perovskite RhLaO₃, lanthanum self-interstitial | DFT-HSE06 | (3+/2+) CTL above the VBM: 1.60 eV | (3+/2+) CTL below the CBM: 0.54 eV
monoclinic GaTe in C2/m, Te vacancy, site 4i at 0.34 0 0.32 | DFT-HSE06 | (2+/0) CTL above the VBM: 0.11 eV | (2+/0) CTL below the CBM: 1.57 eV | (0/−) CTL above the VBM: 0.93 eV | (0/−) CTL below the CBM: 0.75 eV | (−/2−) CTL above the VBM: 1.17 eV | (−/2−) CTL below the CBM: 0.51 eV
ZrY₂CaO₆ in R3, #146, lanthanum-on-calcium substitution | r2SCAN with HSE06 band edges | (+/0) CTL above the VBM: 5.37 eV | (+/0) CTL below the CBM: 0.86 eV | (2−/3−) CTL above the VBM: 6.02 eV | (2−/3−) CTL below the CBM: 0.21 eV
θ-Al₂O₃ in C2/m, #12, magnesium-on-aluminum substitution adjacent to a silicon-on-aluminum substitution | DFT-r2SCAN | (+/0) CTL above the VBM: -0.47 eV | (0/2−) CTL above the VBM: 5.71 eV
bixbyite In₂O₃ in Ia-3, #206, indium–oxygen divacancy | DFT-r2SCAN (remark: the host may rearrange around v_In–v_O(+2)) | (2+/−) CTL above the VBM: 0.70 eV
m-ZrO₂, magnesium-on-zirconium substitution adjacent to a magnesium-on-zirconium substitution | PBE0 (remark: the host may rearrange around Mg_Zr–Mg_Zr(0); the host may rearrange around Mg_Zr–Mg_Zr(-1)) | (0/−) CTL above the VBM: 2.02 eV
MoLiRbO₄ in Cc, #9, fluorine-on-oxygen substitution, 4a (0.24, 0.21, 0.57) | DFT-HSE06 | (+/0) CTL above the VBM: 3.90 eV | (+/0) CTL below the CBM: 2.24 eV | (0/−) CTL above the VBM: 5.57 eV | (0/−) CTL below the CBM: 0.57 eV
zircon-type HfSiO₄, nitrogen-on-oxygen substitution adjacent to an oxygen monovacancy | DFT-r2SCAN (remark: the host may rearrange around N_O–v_O(+6); N_O–v_O(+6) may not be converged) | (6+/3+) CTL above the VBM: -0.39 eV
ZrSrO₃ in Pnma, #62, nitrogen-on-oxygen substitution, 8d site (0.21, 0.54, 0.71) | DFT-HSE06 (remark: further charges may be stable) | (3+/2+) CTL above the VBM: 1.51 eV | (3+/2+) CTL below the CBM: 3.80 eV | (2+/0) CTL above the VBM: 1.96 eV | (2+/0) CTL below the CBM: 3.35 eV | (0/−) CTL above the VBM: 2.11 eV | (0/−) CTL below the CBM: 3.20 eV
Sc₂KF₇ in Cmmm, #65, hydrogen interstitial defect | r2SCAN with HSE06 band edges | (+/−) CTL above the VBM: 5.88 eV | (+/−) CTL below the CBM: 2.47 eV
Y₂CaS₄ in Pnma, #62, calcium on the yttrium site, 4c lattice site at (0.39, 0.25, 0.92) in reduced coordinates | r2SCAN with HSE06 band edges (remark: further charges may be stable) | (0/−) CTL above the VBM: 0.30 eV | (0/−) CTL below the CBM: 2.16 eV
CuAuSe4 in P21/m, Br on Se's site, site 2e at 0.65 0.25 0.07 | DD-RSH-CAM (remark: further charges may be stable) | (+/0) CTL above the VBM: 0.38 eV | (+/0) CTL below the CBM: 0.02 eV